DFT-r2SCAN predicts that PrTa₃O₉ (space group #11) has a per-atom electron population of the occupied Pr(5d) states of 1.1, a VBM-referenced center of mass of the occupied Pr 5d partial DOS of -2.76 eV, a per-atom electron population of the occupied Ta(5d) states of 2.3, a VBM-referenced center of mass of the occupied Ta 5d partial DOS of -3.50 eV, a per-atom electron population of the occupied O(2p) states of 4.9 and a VBM-referenced center of mass of the occupied O 2p partial DOS of -2.14 eV.
DFT-r2SCAN gives Co5ZnGa4 (space group P4/mmm) a per-atom electron population of the occupied Co(3d) states of 8.0, a DOS-weighted average of E − EF over occupied Co 3d states of -1.85 eV, a per-atom electron population of the occupied Zn(3d) states of 9.9, a DOS-weighted average of E − EF over occupied Zn 3d states of -7.24 eV, a per-atom electron population of the occupied Ga(4s) states of 1.1 and a DOS-weighted average of E − EF over occupied Ga 4s states of -7.78 eV.
r²SCAN+rVV10 gives Sr₃GaP₃ (space group #62) a per-atom electron population of the occupied Ga(4s) states of 1.1, a VBM-referenced center of mass of the occupied Ga 4s partial DOS of -7.08 eV, a per-atom electron population of the occupied Ga(4p) states of 2.0, a per-atom electron population of the occupied P(3p) states of 4.5 and a VBM-referenced center of mass of the occupied P 3p partial DOS of -1.61 eV.
DFT-r2SCAN predicts that LaPtInGa₂ (space group #129) has a per-atom electron population of the occupied La(5d) states of 2.1, a DOS-weighted average of E − EF over occupied La 5d states of -2.47 eV, a per-atom electron population of the occupied La(4f) states of 0.2, a DOS-weighted average of E − EF over occupied La 4f states of -1.73 eV, a per-atom electron population of the occupied Pt(5d) states of 8.9 and a DOS-weighted average of E − EF over occupied Pt 5d states of -3.62 eV.
DFT-r2SCAN gives Hf₂ZrNi₂Pt₂As₄ (space group #6) a per-atom electron population of the occupied Hf(5d) states of 3.1, a DOS-weighted average of E − EF over occupied Hf 5d states of -3.41 eV, a per-atom electron population of the occupied Zr(4d) states of 3.1, a DOS-weighted average of E − EF over occupied Zr 4d states of -3.23 eV, a per-atom electron population of the occupied Ni(3d) states of 8.9 and a DOS-weighted average of E − EF over occupied Ni 3d states of -2.40 eV.
DFT-r2SCAN predicts that CaAu4ZnGa2 (space group R-3m) has a per-atom electron population of the occupied Au(5d) states of 9.7, a DOS-weighted average of E − EF over occupied Au 5d states of -4.94 eV, a per-atom electron population of the occupied Zn(3d) states of 10, a DOS-weighted average of E − EF over occupied Zn 3d states of -7.89 eV, a per-atom electron population of the occupied Ga(4s) states of 1.5 and a DOS-weighted average of E − EF over occupied Ga 4s states of -6.34 eV.
DFT-r2SCAN predicts that Ti6CoSn2 (space group P-62m) has a per-atom electron population of the occupied Sn(5p) states of 3.2 and a DOS-weighted average of E − EF over occupied Sn 5p states of -3.04 eV.
DFT-r2SCAN gives Ca2BN2H (space group Pnma) a per-atom electron population of the occupied B(2p) states of 1.5, a VBM-referenced center of mass of the occupied B 2p partial DOS of -3.19 eV, a per-atom electron population of the occupied N(2p) states of 4.5, a VBM-referenced center of mass of the occupied N 2p partial DOS of -2.33 eV, a per-atom electron population of the occupied H(1s) states of 1.6 and a VBM-referenced center of mass of the occupied H 1s partial DOS of -1.88 eV.
r²SCAN+rVV10 predicts that C₂₂H₁₈N₄O₆ (space group #2) has a per-atom electron population of the occupied N(2p) states of 3.3 and a VBM-referenced center of mass of the occupied N 2p partial DOS of -5.37 eV.
r²SCAN+rVV10 predicts that In₆SnCl₈ (space group #148) has a per-atom electron population of the occupied Cl(3p) states of 5.4 and a VBM-referenced center of mass of the occupied Cl 3p partial DOS of -3.08 eV.
DFT-r2SCAN predicts that ZrNbMo (space group #107) has a per-atom electron population of the occupied Zr(4d) states of 3.0, a DOS-weighted average of E − EF over occupied Zr 4d states of -1.64 eV, a per-atom electron population of the occupied Nb(4d) states of 4.2, a DOS-weighted average of E − EF over occupied Nb 4d states of -1.77 eV, a per-atom electron population of the occupied Mo(4d) states of 5.3 and a DOS-weighted average of E − EF over occupied Mo 4d states of -1.81 eV.
DFT-r2SCAN predicts that NaAgV₂O₄F₄ (space group #13) has a per-atom electron population of the occupied F(2p) states of 5.6 and a VBM-referenced center of mass of the occupied F 2p partial DOS of -3.87 eV.
r²SCAN+U gives CuCoCrF₆ (space group #163) a per-atom electron population of the occupied F(2p) states of 5.7 and a VBM-referenced center of mass of the occupied F 2p partial DOS of -7.04 eV.
DFT-r2SCAN gives PtZnIn₄ (space group #123) a per-atom electron population of the occupied In(5p) states of 2.1 and a DOS-weighted average of E − EF over occupied In 5p states of -3.51 eV.
DFT-r2SCAN gives CaRhIrGa₂ (space group #129) a per-atom electron population of the occupied Rh(4d) states of 8.5, a DOS-weighted average of E − EF over occupied Rh 4d states of -2.16 eV, a per-atom electron population of the occupied Ir(5d) states of 8.3, a DOS-weighted average of E − EF over occupied Ir 5d states of -2.50 eV, a per-atom electron population of the occupied Ga(4s) states of 1.2 and a DOS-weighted average of E − EF over occupied Ga 4s states of -6.85 eV.
DFT-r2SCAN predicts that Ti₆AlGe (space group #187) has a per-atom electron population of the occupied Ge(4p) states of 3.3 and a DOS-weighted average of E − EF over occupied Ge 4p states of -3.40 eV.